Task: estimate the r2SCAN+rVV10 result for amorphous SiZrON (32.3 at.% Si, 7.6 at.% Zr, 21.1 at.% O and 39.1 at.% N) (remark: a learned potential made the glass).
Answer: isochoric specific heat capacity from harmonic phonons at 500 K 0.796 J/(g K) and isochoric specific heat capacity from harmonic phonons at 600 K 0.848 J/(g K)

Q: What does r2SCAN+rVV10 give for amorphous germanium tantalum oxide (Ta/(Ge+Ta) = 0.45) (remark: a learned potential made the glass)?
A: The isochoric specific heat capacity from harmonic phonons at 500 K is 0.443 J/(g K) and the isochoric specific heat capacity from harmonic phonons at 600 K is 0.461 J/(g K).

Task: estimate the r2SCAN+rVV10 result for amorphous Sb34Ge15Se51 (remark: a learned potential made the glass).
Answer: isochoric specific heat capacity from harmonic phonons at 500 K 0.266 J/(g K) and isochoric specific heat capacity from harmonic phonons at 600 K 0.267 J/(g K)

Q: What does r2SCAN+rVV10 give for amorphous Si<sub>29.5</sub>N<sub>54.9</sub>Al<sub>15.6</sub> (remark: a learned potential made the glass)?
A: The isochoric specific heat capacity from harmonic phonons at 500 K is 0.969 J/(g K) and the isochoric specific heat capacity from harmonic phonons at 600 K is 1.04 J/(g K).

Q: What does r2SCAN+rVV10 give for amorphous LaAlON (24.3 at.% La, 19.1 at.% Al, 39.6 at.% O and 17 at.% N) (remark: a learned potential made the glass)?
A: The isochoric specific heat capacity from harmonic phonons at 500 K is 0.467 J/(g K) and the isochoric specific heat capacity from harmonic phonons at 600 K is 0.483 J/(g K).

Task: estimate the r2SCAN+rVV10 result for amorphous tantalum silicon aluminum lanthanum oxide (Si/(Ta+Si+Al+La) = 0.3, Al/(Ta+Si+Al+La) = 0.08, La/(Ta+Si+Al+La) = 0.08) (remark: a learned potential made the glass).
Answer: isochoric specific heat capacity from harmonic phonons at 500 K 0.439 J/(g K) and isochoric specific heat capacity from harmonic phonons at 600 K 0.460 J/(g K)

Task: estimate the r2SCAN+rVV10 result for amorphous silicon lithium oxide (Li/(Si+Li) = 0.33) (remark: a learned potential made the glass).
Answer: isochoric specific heat capacity from harmonic phonons at 100 K 0.301 J/(g K), isochoric specific heat capacity from harmonic phonons at 150 K 0.483 J/(g K), isochoric specific heat capacity from harmonic phonons at 200 K 0.634 J/(g K), isochoric specific heat capacity from harmonic phonons at 250 K 0.757 J/(g K), isochoric specific heat capacity from harmonic phonons at room temperature 0.858 J/(g K) and isochoric specific heat capacity from harmonic phonons at 400 K 1.01 J/(g K)

Task: estimate the r2SCAN meta-GGA result for amorphous Fe-B-Nb (24 at.% B and 13 at.% Nb, balance Fe) (remark: a learned potential made the glass).
Answer: isochoric specific heat capacity from harmonic phonons at 100 K 0.217 J/(g K), isochoric specific heat capacity from harmonic phonons at 150 K 0.307 J/(g K), isochoric specific heat capacity from harmonic phonons at 200 K 0.363 J/(g K), isochoric specific heat capacity from harmonic phonons at 250 K 0.399 J/(g K), isochoric specific heat capacity from harmonic phonons at room temperature 0.423 J/(g K) and isochoric specific heat capacity from harmonic phonons at 400 K 0.451 J/(g K)

Task: estimate the r2SCAN+rVV10 result for amorphous hafnium lanthanum oxide (Hf<sub>0.82</sub>La<sub>0.18</sub>O<sub>1.91</sub>) (remark: a learned potential made the glass).
Answer: isochoric specific heat capacity from harmonic phonons at 500 K 0.324 J/(g K) and isochoric specific heat capacity from harmonic phonons at 600 K 0.334 J/(g K)

Q: What does r2SCAN+rVV10 give for amorphous hafnium yttrium zirconium magnesium oxide (Y/(Hf+Y+Zr+Mg) = 0.16, Zr/(Hf+Y+Zr+Mg) = 0.16, Mg/(Hf+Y+Zr+Mg) = 0.08) (remark: a learned potential made the glass)?
A: The isochoric specific heat capacity from harmonic phonons at 500 K is 0.380 J/(g K) and the isochoric specific heat capacity from harmonic phonons at 600 K is 0.392 J/(g K).

Q: What does r2SCAN+rVV10 give for amorphous tantalum silicon oxide (Si/(Ta+Si) = 0.33) (remark: a learned potential made the glass)?
A: The isochoric specific heat capacity from harmonic phonons at 500 K is 0.420 J/(g K) and the isochoric specific heat capacity from harmonic phonons at 600 K is 0.439 J/(g K).

Q: What does r2SCAN+rVV10 give for amorphous Te-Ge-S-Si (31 at.% Ge, 17 at.% S and 9 at.% Si, balance Te) (remark: a learned potential made the glass)?
A: The isochoric specific heat capacity from harmonic phonons at 500 K is 0.284 J/(g K) and the isochoric specific heat capacity from harmonic phonons at 600 K is 0.287 J/(g K).

Task: estimate the r2SCAN+rVV10 result for amorphous Si-H-N-O (24 at.% H, 7 at.% N and 7 at.% O, balance Si, 2.115 g/cc) (remark: a learned potential made the glass; the alloy has partly unmixed).
Answer: isochoric specific heat capacity from harmonic phonons at 100 K 0.303 J/(g K), isochoric specific heat capacity from harmonic phonons at 150 K 0.475 J/(g K), isochoric specific heat capacity from harmonic phonons at 200 K 0.617 J/(g K), isochoric specific heat capacity from harmonic phonons at 250 K 0.728 J/(g K), isochoric specific heat capacity from harmonic phonons at room temperature 0.813 J/(g K) and isochoric specific heat capacity from harmonic phonons at 400 K 0.930 J/(g K)

Task: estimate the r2SCAN meta-GGA result for amorphous Fe84B10Ni6 (remark: a learned potential made the glass).
Answer: isochoric specific heat capacity from harmonic phonons at 500 K 0.463 J/(g K) and isochoric specific heat capacity from harmonic phonons at 600 K 0.469 J/(g K)

Q: What does r2SCAN+rVV10 give for amorphous ITZO (Sn:In:Zn = 57:35:8) (remark: a learned potential made the glass)?
A: The isochoric specific heat capacity from harmonic phonons at 500 K is 0.437 J/(g K) and the isochoric specific heat capacity from harmonic phonons at 600 K is 0.450 J/(g K).

Task: estimate the r2SCAN+rVV10 result for amorphous HfAlON (26.8 at.% Hf, 9.9 at.% Al, 52.5 at.% O and 10.7 at.% N) (remark: a learned potential made the glass).
Answer: isochoric specific heat capacity from harmonic phonons at 500 K 0.363 J/(g K) and isochoric specific heat capacity from harmonic phonons at 600 K 0.377 J/(g K)

Task: estimate the r2SCAN+rVV10 result for amorphous Sc29Ti27Zr25La19 oxide (remark: a learned potential made the glass).
Answer: isochoric specific heat capacity from harmonic phonons at 100 K 0.199 J/(g K), isochoric specific heat capacity from harmonic phonons at 150 K 0.312 J/(g K), isochoric specific heat capacity from harmonic phonons at 200 K 0.399 J/(g K), isochoric specific heat capacity from harmonic phonons at 250 K 0.463 J/(g K), isochoric specific heat capacity from harmonic phonons at room temperature 0.509 J/(g K) and isochoric specific heat capacity from harmonic phonons at 400 K 0.566 J/(g K)

Q: What does r2SCAN+rVV10 give for amorphous SiBaAlON (14.9 at.% Si, 14.1 at.% Ba, 13.6 at.% Al, 43.6 at.% O and 13.8 at.% N) (remark: a learned potential made the glass)?
A: The isochoric specific heat capacity from harmonic phonons at 500 K is 0.582 J/(g K) and the isochoric specific heat capacity from harmonic phonons at 600 K is 0.610 J/(g K).

Task: estimate the r2SCAN+rVV10 result for amorphous lanthanum titanium zirconium hafnium oxide (Ti/(La+Ti+Zr+Hf) = 0.23, Zr/(La+Ti+Zr+Hf) = 0.16, Hf/(La+Ti+Zr+Hf) = 0.12) (remark: a learned potential made the glass).
Answer: isochoric specific heat capacity from harmonic phonons at 100 K 0.170 J/(g K), isochoric specific heat capacity from harmonic phonons at 150 K 0.250 J/(g K), isochoric specific heat capacity from harmonic phonons at 200 K 0.308 J/(g K), isochoric specific heat capacity from harmonic phonons at 250 K 0.350 J/(g K), isochoric specific heat capacity from harmonic phonons at room temperature 0.379 J/(g K) and isochoric specific heat capacity from harmonic phonons at 400 K 0.416 J/(g K)

Task: estimate the r2SCAN+rVV10 result for amorphous Se-As-Ga-Ge (23 at.% As, 23 at.% Ga and 21 at.% Ge, balance Se) (remark: a learned potential made the glass).
Answer: isochoric specific heat capacity from harmonic phonons at 100 K 0.222 J/(g K), isochoric specific heat capacity from harmonic phonons at 150 K 0.272 J/(g K), isochoric specific heat capacity from harmonic phonons at 200 K 0.296 J/(g K), isochoric specific heat capacity from harmonic phonons at 250 K 0.309 J/(g K), isochoric specific heat capacity from harmonic phonons at room temperature 0.316 J/(g K) and isochoric specific heat capacity from harmonic phonons at 400 K 0.324 J/(g K)

Q: What does r2SCAN+rVV10 give for amorphous Zr85Hf15 oxide (remark: a learned potential made the glass)?
A: The isochoric specific heat capacity from harmonic phonons at 100 K is 0.160 J/(g K), the isochoric specific heat capacity from harmonic phonons at 150 K is 0.252 J/(g K), the isochoric specific heat capacity from harmonic phonons at 200 K is 0.325 J/(g K), the isochoric specific heat capacity from harmonic phonons at 250 K is 0.378 J/(g K), the isochoric specific heat capacity from harmonic phonons at room temperature is 0.416 J/(g K) and the isochoric specific heat capacity from harmonic phonons at 400 K is 0.464 J/(g K).

Task: estimate the r2SCAN+rVV10 result for amorphous SiC<sub>19</sub> (3.284 g/cc) (remark: a learned potential made the glass).
Answer: isochoric specific heat capacity from harmonic phonons at 100 K 0.0574 J/(g K), isochoric specific heat capacity from harmonic phonons at 150 K 0.160 J/(g K), isochoric specific heat capacity from harmonic phonons at 200 K 0.302 J/(g K), isochoric specific heat capacity from harmonic phonons at 250 K 0.465 J/(g K), isochoric specific heat capacity from harmonic phonons at room temperature 0.631 J/(g K) and isochoric specific heat capacity from harmonic phonons at 400 K 0.931 J/(g K)

Q: What does r2SCAN+rVV10 give for amorphous Si89La11 oxide (remark: a learned potential made the glass)?
A: The isochoric specific heat capacity from harmonic phonons at 100 K is 0.239 J/(g K), the isochoric specific heat capacity from harmonic phonons at 150 K is 0.366 J/(g K), the isochoric specific heat capacity from harmonic phonons at 200 K is 0.471 J/(g K), the isochoric specific heat capacity from harmonic phonons at 250 K is 0.559 J/(g K), the isochoric specific heat capacity from harmonic phonons at room temperature is 0.632 J/(g K) and the isochoric specific heat capacity from harmonic phonons at 400 K is 0.744 J/(g K).

Task: estimate the r2SCAN+rVV10 result for amorphous lanthanum hafnium oxide (La<sub>0.83</sub>Hf<sub>0.17</sub>O<sub>1.585</sub>) (remark: a learned potential made the glass).
Answer: isochoric specific heat capacity from harmonic phonons at 100 K 0.163 J/(g K), isochoric specific heat capacity from harmonic phonons at 150 K 0.228 J/(g K), isochoric specific heat capacity from harmonic phonons at 200 K 0.271 J/(g K), isochoric specific heat capacity from harmonic phonons at 250 K 0.300 J/(g K), isochoric specific heat capacity from harmonic phonons at room temperature 0.319 J/(g K) and isochoric specific heat capacity from harmonic phonons at 400 K 0.341 J/(g K)

Task: estimate the r2SCAN+rVV10 result for amorphous Te-As-Ge (21 at.% As and 5 at.% Ge, balance Te) (remark: a learned potential made the glass).
Answer: isochoric specific heat capacity from harmonic phonons at 100 K 0.178 J/(g K), isochoric specific heat capacity from harmonic phonons at 150 K 0.198 J/(g K), isochoric specific heat capacity from harmonic phonons at 200 K 0.206 J/(g K), isochoric specific heat capacity from harmonic phonons at 250 K 0.211 J/(g K), isochoric specific heat capacity from harmonic phonons at room temperature 0.213 J/(g K) and isochoric specific heat capacity from harmonic phonons at 400 K 0.216 J/(g K)

Q: What does r2SCAN+rVV10 give for amorphous SiN<sub>0.471</sub> (2.447 g/cc) (remark: a learned potential made the glass)?
A: The isochoric specific heat capacity from harmonic phonons at 100 K is 0.235 J/(g K), the isochoric specific heat capacity from harmonic phonons at 150 K is 0.402 J/(g K), the isochoric specific heat capacity from harmonic phonons at 200 K is 0.538 J/(g K), the isochoric specific heat capacity from harmonic phonons at 250 K is 0.643 J/(g K), the isochoric specific heat capacity from harmonic phonons at room temperature is 0.723 J/(g K) and the isochoric specific heat capacity from harmonic phonons at 400 K is 0.833 J/(g K).

Q: What does r2SCAN+rVV10 give for amorphous Te-Se (21 at.% Se, balance Te) (remark: a learned potential made the glass)?
A: The isochoric specific heat capacity from harmonic phonons at 500 K is 0.211 J/(g K) and the isochoric specific heat capacity from harmonic phonons at 600 K is 0.211 J/(g K).

Q: What does r2SCAN+rVV10 give for amorphous HfSrON (28.8 at.% Hf, 11.2 at.% Sr, 42.6 at.% O and 17.4 at.% N) (remark: a learned potential made the glass)?
A: The isochoric specific heat capacity from harmonic phonons at 500 K is 0.320 J/(g K) and the isochoric specific heat capacity from harmonic phonons at 600 K is 0.330 J/(g K).

Q: What does r2SCAN meta-GGA give for amorphous Zr-W-Cu-Si (14 at.% W, 12 at.% Cu and 9 at.% Si, balance Zr) (remark: a learned potential made the glass)?
A: The isochoric specific heat capacity from harmonic phonons at 100 K is 0.179 J/(g K), the isochoric specific heat capacity from harmonic phonons at 150 K is 0.217 J/(g K), the isochoric specific heat capacity from harmonic phonons at 200 K is 0.234 J/(g K), the isochoric specific heat capacity from harmonic phonons at 250 K is 0.243 J/(g K), the isochoric specific heat capacity from harmonic phonons at room temperature is 0.249 J/(g K) and the isochoric specific heat capacity from harmonic phonons at 400 K is 0.254 J/(g K).

Task: estimate the r2SCAN+rVV10 result for amorphous Al-Y-O (cation ratio Al:Y = 50:50) (remark: a learned potential made the glass).
Answer: isochoric specific heat capacity from harmonic phonons at 500 K 0.665 J/(g K) and isochoric specific heat capacity from harmonic phonons at 600 K 0.691 J/(g K)

Task: estimate the r2SCAN+rVV10 result for amorphous hafnium titanium yttrium oxide (Ti/(Hf+Ti+Y) = 0.3, Y/(Hf+Ti+Y) = 0.15) (remark: a learned potential made the glass).
Answer: isochoric specific heat capacity from harmonic phonons at 500 K 0.415 J/(g K) and isochoric specific heat capacity from harmonic phonons at 600 K 0.429 J/(g K)

Q: What does r2SCAN+rVV10 give for amorphous Se-Ga (28 at.% Ga, balance Se) (remark: a learned potential made the glass)?
A: The isochoric specific heat capacity from harmonic phonons at 500 K is 0.320 J/(g K) and the isochoric specific heat capacity from harmonic phonons at 600 K is 0.322 J/(g K).